Computed values

cubic elpasolite GdNaCs$_2$F$_6$ | HSE06 hybrid DFT | theoretical bandgap 8.8 eV
CuBr(110) (F$\bar{4}$3m) covered by InP(110) (F$\bar{4}$3m) | r2SCAN+rVV10 (remark: not checked against measurements) | E$_v$(InP) - E$_v$(CuBr) -0.51 eV | E$_c$(InP) - E$_c$(CuBr) -0.33 eV
CaAl2Te4 in P4/nbm, Al on Ca's site | r2SCAN+rVV10 with HSE06 band edges | E$_{ZPL}$ (hole capture, initial charge -1) 1.00 eV | Franck–Condon shift for hole capture at charge -1 0.44 eV | average phonon energy for hole capture in charge state -1 10 meV | Huang–Rhys factor S (lower bound, hole capture, q = -1) 43.1 | ΔE$_b$ (classical, nonradiative hole capture, q = -1) 0.18 eV | PL band maximum ħω_max for radiative capture of a VBM hole in charge state -1 0.56 eV
Ba5Dy8Zn4O21 in I4/m | r2SCAN meta-GGA | elastic shear modulus 62.7 GPa | elastic modulus (E) 163 GPa | Poisson ratio 0.30 | mass per unit volume 7.97 g/cm³ | B 134 GPa | elastic anisotropy (universal index) 0.58
hexagonal AlAuV in P6$_3$/mmc | HSE12 (remark: not the ground state) | transverse elastic wave velocity in the polycrystal 2.620 km/s | Θ$_D$ (elastic) 343.8 K
Sr2ZnO3 in Pnma | HSE06 hybrid DFT | clamped-ion dielectric permittivity ε(∞) 3.58 | RI 1.89 | refractive index anisotropy (Δn) 0.036 | reflectivity below the band gap 0.095 | optical polarizability 9.67 Å³ per formula unit
orthorhombic Ni$_3$Ta, T/K = 600 | r2SCAN meta-GGA (remark: metallic, and in good metals electrons carry most of the heat; the lattice part leaves out scattering by electrons, so may be too high) | κ$_{lat}$ (a axis) 4.7 W m-1 K-1 | κ$_{lat}$ (b axis) 5.4 W m-1 K-1 | c-axis phonon thermal conductivity k$_{ph}$ 3.8 W m-1 K-1
LuY7O12 in I212121 | r2SCAN meta-GGA | max. longitudinal piezo coefficient e 0.01 C m⁻² | largest longitudinal piezoelectric charge coefficient 0.1 pC/N | max. shear d coefficient 0.3 pC/N | abs(d$_h$) 0.0 pC/N | maximum longitudinal piezoelectric voltage coefficient g$_{33}$* 0.7 mV m/N | max. thickness-mode k² 0.0 %
antiperovskite SnCo$_3$C in Pm$\bar{3}$m | r2SCAN meta-GGA | Co atomic magnetic moment μ(Co) 0.97 Bohr magnetons | C atomic magnetic moment μ(C) 0.05 Bohr magnetons
orthorhombic Au$_3$Hf in Pmmn | r2SCAN meta-GGA | C$_{11}$ 268 GPa | C$_{12}$ 119 GPa | C$_{13}$ 114 GPa | C$_{22}$ 213 GPa | C$_{23}$ 150 GPa | C$_{33}$ 272 GPa
hexagonal In$_2$Pd$_4$YLa in P$\bar{6}$m2 | r2SCAN meta-GGA | width of the hyperbolic frequency range 0.00 eV | interband ε$_2$ averaged over 800–2500 nm 25
MnTiO3F in Cc | r2SCAN+U | E(lowest non-altermagnetic order) − E(lowest altermagnetic order) -11.3 meV per magnetic atom
wolframite-type GaTaO4 in P2/c, O vacancy, site 4g at 0.23 0.11 0.92, in the growth that favours it most | r2SCAN with HSE06 band edges | defect formation energy at the valence band maximum (q = +2) -4.80 eV | defect formation energy at the valence band maximum (q = +1) -1.07 eV | defect formation energy at the valence band maximum (q = 0) 2.43 eV | defect formation energy at the valence band maximum (q = -1) 7.16 eV | defect formation energy at the valence band maximum (q = -2) 12.00 eV
α-BeI2 in Ibam, Al on Be's site | HSE06 hybrid DFT (remark: further charges may be stable) | trap level E$_t$ − E$_v$ (+/-) 2.97 eV | trap depth E$_c$ − E$_t$ (+/-) 1.81 eV
P63/mmc AuSn(0001) on Fm-3m CaF2(111) | r2SCAN+rVV10 | closest atomic contact across the interface 2.41 Å | interface dipole barrier 0.638 eV
triclinic MoH$_5$C$_9$O$_3$F$_3$ in P1 | r2SCAN+rVV10 | occupation n_4d per Mo atom 5.0 | centre of gravity of the occupied Mo 4d states with respect to the top of the valence band -2.16 eV | occupation n_1s per H atom 0.7 | centre of gravity of the occupied H 1s states with respect to the top of the valence band -6.29 eV | occupation n_2p per C atom 2.5 | centre of gravity of the occupied C 2p states with respect to the top of the valence band -5.12 eV